Task: estimate the DFT (r2SCAN) result for the (110) surface of Sc3AuO (Imma).
Answer: workfunction 4.1 eV

Q: What does r2SCAN+rVV10 give for glassy AlSiON (22.7 at.% Al, 18.6 at.% Si, 34.1 at.% O and 24.7 at.% N) (remark: a learned potential made the glass)?
A: The ion-clamped dielectric constant is 3.23 and the ε(0) is 8.11.